Calculated properties

## Sr$_8$Fe$_2$Ru$_2$O$_{13}$ [C2/m, monoclinic]
r2SCAN+U results
stiffness coefficient c$_{46}$: 2.6 GPa

## Sc$_4$ZnGa [C2/m, monoclinic]
r2SCAN meta-GGA results
Sc 3d PDOS per atom integrated over occupied states: 1.9
Sc 3d-band center vs. E$_F$ (occupied states): -1.22 eV
Zn 3d PDOS per atom integrated over occupied states: 9.9
Zn 3d-band center vs. E$_F$ (occupied states): -7.25 eV
Ga 4s PDOS per atom integrated over occupied states: 1.3
Ga 4s-band center vs. E$_F$ (occupied states): -6.42 eV